Simulation summary

Within DFT (r2SCAN), Ba5 Cl1 O15 Re3 in P6_3cm is found to have an rms atomic displacement of barium per Cartesian direction at 298 K of 0.100 Å, an rms atomic displacement of rhenium per Cartesian direction at 298 K of 0.086 Å, an rms atomic displacement of oxygen per Cartesian direction at 298 K of 0.120 Å and an rms atomic displacement of chlorine per Cartesian direction at 298 K of 0.150 Å.
Within Boltzmann equation in r2SCAN+rVV10, PbInSeI in R3m is found to have a Wigner coherence term as a fraction of the total lattice thermal conductivity at 300 K (r2SCAN, Boltzmann transport) of 17.00 %, a max/min LTC anisotropy at 300 K (DFT-r2SCAN + BTE) of 1.20, a lowest directional κ_L at 300 K (r2SCAN, phonon BTE) of 0.68 W m⁻¹ K⁻¹, a mean relative phonon linewidth at 300 K (BTE, r2SCAN) of 7.40 % and an average κ_lat (r2SCAN+vdW, 300 K) of 0.77 W m⁻¹ K⁻¹.
Within r2SCAN+rVV10 with HSE06 band edges, an Y vacancy (V_{Y}) in Ag1 Ba1 Se3 Y1 in Cmcm (in the growth regime where the defect forms most readily) is found to have an energy of formation for net charge +1 with the electron chemical potential at the VBM of 2.17 eV, an energy of formation for net charge -2 with the electron chemical potential at the VBM of 3.14 eV and an energy of formation for net charge -3 with the electron chemical potential at the VBM of 4.12 eV.
Co6 Ni1 Y12 in Im-3 was studied in DFT (r2SCAN), where its formation enthalpy equals -0.02 eV atom⁻¹.
Li4Co3Mn(PO4)4 in Pm was studied in r2SCAN+U, where its total magnetic moment per atom equals 0.07 μB per atom.
Within r2SCAN + spin-orbit coupling, In1 Rh2 Sb1 Ta2 in I-42d (remark: The undoped crystal's own electrons and holes change the coefficient by 10 μV/K or more up to 10¹⁹ per cm³ at 900 K, and the second set's often at heavier doping and lower temperature too. Those values hang on the gap, and on giving electrons and holes the same relaxation time. HSE06 gives these bands a gap of 1.21 eV) is found to have an intrinsic Seebeck coefficient at 600 K with DOS scattering of -289 μV/K and an intrinsic Seebeck coefficient at 900 K with DOS scattering of -262 μV/K.
Ca2MgPt3Ge4 in P-4m2 was studied in DFT (r2SCAN), where its 450 nm reflectance equals 35 %, its 550 nm reflectance equals 53 %, its 633 nm reflectance equals 61 % and its 650 nm reflectance equals 63 %.
Within DFT (r2SCAN), VP2O7 in P212121 is found to have a computed direct gap E_g^dir of 0.62 eV.
Rh9 Si2 Y3 Zn3 in P-62m was studied in DFT (r2SCAN), where its intraband plasma frequency equals 2.85 eV, its root-mean-square Fermi velocity equals 3.68 ×10⁵ m/s, its ρ·λ equals 25.3 ×10⁻¹⁶ Ω m², its lowest plasma frequency ω_p equals 2.80 eV, its ω_p,max equals 2.87 eV and its resistivity × MFP along the best axis equals 22.1 ×10⁻¹⁶ Ω m².
Ga1 Hf1 Rh4 Zn2 in P4/mmm was studied in DFT (r2SCAN), where its C11 equals 321 GPa, its C12 equals 122 GPa, its C13 equals 163 GPa, its C33 equals 295 GPa, its C44 equals 102 GPa and its C66 equals 86.0 GPa.
orthorhombic Sm2TiO5 was studied in DFT (r2SCAN), where its samarium 5d occupation number per atom equals 1.2, its centroid of the occupied Sm 5d PDOS (E_VBM = 0) equals -2.30 eV, its titanium 3d occupation number per atom equals 2.0, its centroid of the occupied Ti 3d PDOS (E_VBM = 0) equals -2.87 eV, its oxygen 2p occupation number per atom equals 4.9 and its centroid of the occupied O 2p PDOS (E_VBM = 0) equals -1.81 eV.
Within DFT (r2SCAN), Si1 V3 Zr2 in P6_3/mmc is found to have an average on-site plus induced spin moment μ_s per V of 1.29 Bohr magnetons.
Ba1 Bi2 In4 in C2/m was studied in WC, where its formation enthalpy equals -0.28 eV atom⁻¹.
Within DFT (r2SCAN), Be1 La1 N3 Ti1 in P2_1/m is found to have a VB1–VB2 splitting of 0.07 eV.
Ag2 F2 O5 P2 in C2/c was studied in r2SCAN+rVV10 and r2SCAN, where its electron–LO-phonon coupling constant α_e equals 2.61, its electron-polaron binding energy E_b equals 112 meV, its polaron effective mass m*_p (electron) equals 0.83 m₀, its hole Fröhlich coupling constant equals 8.78 and its effective longitudinal optical phonon frequency equals 41 meV.
Within DFT (PBEsol), ordered Mg0.5Cd0.5S in P3m1 is found to have an average volume per atom of 23.7 Å³ per atom.
Within DFT (r2SCAN), O1 Zn1 in P6_3mc is found to have an energy above hull (E_hull) of 7 meV per atom, an energy of cohesion of 3.79 eV atom⁻¹ and a mass per unit volume of 5.73 g cm⁻³. In the lab, O1 Zn1 (hexagonal, P63mc) shows a cohesive energy of 724 kJ/mol (atomization energy at 0 K). In the lab, O1 Zn1 (zincite, P63mc) shows a density of 5.68 g/cm³ (specific gravity).
Within DFT (r2SCAN), Ba2Pt3AgSi4 in P-4m2 is found to have a modulus of elasticity in shear of 42.8 GPa, a Young's modulus of 113 GPa, a ν of 0.31, a mass per unit volume of 8.96 g cm⁻³, a modulus of hydrostatic compression of 99.7 GPa and a universal anisotropy index A^U of 0.68.
Ga1 O5 Sr1 Ta1 in C2/c was studied in DFT (r2SCAN), where its m_e* equals 0.86 m₀.
Within DFT (r2SCAN), La1 Nb1 Sn2 in Cmcm is found to have a formation enthalpy of -0.34 eV atom⁻¹.
Within r2SCAN+rVV10, C25H27N3O4 in P1 is found to have a first-order pressure coefficient of the electronic gap of -90.8 meV/GPa, a computed change in band gap per unit volumetric strain of 0.99 eV, a computed rate of change of the minimum vertical gap with the natural logarithm of volume of 0.99 eV and a modulus of hydrostatic compression of 10.9 GPa.
Within DFT (r2SCAN), Au3 Ge1 Sc4 in R-3m is found to have an unscreened plasma energy of the conduction electrons of 3.60 eV, a lowest plasmon frequency of 13.34 eV, a percentage of solar radiation absorbed by an opaque slab of 48 %, a visible light transmittance of a 10 nm film of 38 %, a width of the energy range where the principal components of Re ε differ in sign of 0.00 eV and an average interband ε₂ between 800 and 2500 nm of 26.
A Si-for-Ga substitution (Si_{Ga}) in chalcopyrite Ga0.5Al0.5P was studied in r2SCAN with HSE06 band edges, where its donor level (+/0) above E_v equals 2.24 eV and its donor level (+/0) below E_c equals 0.05 eV.
Within r2SCAN+U, the (10-1) surface of Co1 O10 P2 V2 in P2_1/c (terminated by V over 2 O) is found to have a depth of empty surface states below the conduction band minimum of 0.38 eV and a mean in-plane tensile surface stress of -0.3 N/m.